DFT results

We ran r2SCAN meta-GGA on Sc6Zn5 (Immm, #71) and found that its permittivity at 633 nm (ε1) is 1.6 and its permittivity at 633 nm (ε2) is 13.